DFT results

According to r²SCAN, Gd$_{6}$TeO$_{12}$ (R$\bar{3}$, no. 148) has an atomic volume of 14.2 Å3/atom.

According to HSE, CoHf$_{4}$Se$_{8}$ (C2/m, no. 12) has an electronic density of states near the Fermi level (within about 0.4 eV) of 0.243 states/eV per atom, an electron spin polarization in an energy window around E$_{F}$ of 1.79 % and a largest atomic spin magnetic moment of 1.994 Bohr magnetons.

At the HSE level, BiCa$_{2}$Sb$_{2}$ (Immm, no. 71) (biaxially strained by +2.4% in the (100) plane) shows a min. optical phonon freq. at Γ (imag. as negative) of 57.74 cm-1.

At the r2SCAN+rVV10 level, C$_{7}$H$_{5}$ClN$_{2}$O$_{2}$ (P$\bar{1}$, no. 2) shows an elastic stiffness constant C$_{45}$ of 0.0 GPa, an elastic stiffness constant C$_{46}$ of -0.4 GPa and an elastic stiffness constant C$_{56}$ of 0.8 GPa.

According to r2SCAN+rVV10 with HSE06 band edges, a film of BaCu$_{2}$O$_{2}$(001) [I4$_{1}$/amd] on alumina(100) [C2/m] has a valence band offset E$_{v}$(BaCu$_{2}$O$_{2}$) − E$_{v}$(Al$_{2}$O$_{3}$) of 2.38 eV and a conduction band offset E$_{c}$(BaCu$_{2}$O$_{2}$) − E$_{c}$(Al$_{2}$O$_{3}$) of -1.68 eV.

At the r²SCAN level, SnBeAg$_{2}$S$_{4}$ (I$\bar{4}$2m, no. 121) shows a bulk modulus B$_{0}$ of 66 GPa.

At the GGA-PBEsol level, PdAg$_{3}$Co$_{12}$ (P$\bar{6}$m2, no. 187) (lattice parameters set to Co$_{12}$Cu$_{3}$Pd values) shows a magnetization M of 1.14 μ_B/atom.

At the r²SCAN level, Be$_{2}$Na$_{6}$O$_{5}$ (P4$_{2}$/mnm, no. 136) shows a number of electrons in occupied 2p states per O atom of 5.2 and a centre of gravity of the occupied O 2p states with respect to the top of the valence band of -1.58 eV.

At the HSE level, LiICl (P1, no. 1) shows a calculated band gap of 2.67 eV.

According to r²SCAN, U$_{2}$Cs$_{2}$O$_{7}$ (C2/m, no. 12) has an energy above the ground-state hull of 7 meV atom⁻¹, a cohesive energy (E$_{coh}$) of 5.96 eV per atom, a calculated density of 6.48 g/cm³ and a formation energy E$_{f}$ calculated with spin–orbit coupling (SOC) of -3.061 eV per atom. In experiments on U2Cs2O7 (C2/m), the formation enthalpy is -3220 kJ/mol, or -3.0339 eV/atom (298.15 K).

At the r2SCAN + SOC level, holes in WScYO$_{6}$ (P$\bar{3}$1c, no. 163) shows a Seebeck coefficient S at T = 600 K and doping concentration 1e+18 cm⁻³ of 855 μV K⁻¹, a Seebeck coefficient S at T = 600 K and doping concentration 1e+19 cm⁻³ of 657 μV K⁻¹, a Seebeck coefficient S at T = 600 K and doping concentration 1e+20 cm⁻³ of 458 μV K⁻¹ and a Seebeck coefficient S at T = 600 K and doping concentration 1e+21 cm⁻³ of 260 μV K⁻¹.

According to r²SCAN, Zn$_{5}$Cu$_{2}$Ir (I4/mmm, no. 139) has a formation energy of -0.18 eV per atom.

At the r²SCAN level, Rh$_{3}$RuLa$_{2}$Sb$_{4}$ (P$\bar{4}$m2, no. 115) shows an ε$_{2}$ at 0.5 eV excluding the intraband (Drude) term of 48, an ε$_{2}$ at 0.75 eV excluding the intraband (Drude) term of 30, an ε$_{2}$ at 1 eV excluding the intraband (Drude) term of 25, an ε$_{2}$ at 1.25 eV excluding the intraband (Drude) term of 24, an ε$_{2}$ at 1.5 eV excluding the intraband (Drude) term of 18 and an ε$_{2}$ at 2 eV excluding the intraband (Drude) term of 16.

According to r²SCAN, Bi12SbO20 (I23) has a density of states at the Fermi energy of 0.25 per eV per atom.

At the PET-MAD-S 1.6 (machine-learned potential) level, Ga$_{5}$N$_{3}$P$_{2}$ (R3m, no. 160) shows an elastic modulus C$_{44}$ of 64.46 GPa, a Poisson's ratio (Hill) of 0.263, a Vickers hardness (empirical model) of 10.74 GPa, a longitudinal wave speed c$_{L}$ in a polycrystal of 6.558 km s⁻¹, a polycrystalline transverse sound velocity of 3.717 km s⁻¹ and a θ$_{D}$ from elastic constants of 503.5 K.

At the r2SCAN + SOC level, electrons in InPO4 (Pnma) shows a peak relaxation-time-normalized power factor at room temperature of 2.7 ×10¹⁰ W/(m K² s), a peak relaxation-time-normalized power factor at 600 K of 7.4 ×10¹⁰ W/(m K² s) and a peak relaxation-time-normalized power factor at 900 K of 13 ×10¹⁰ W/(m K² s).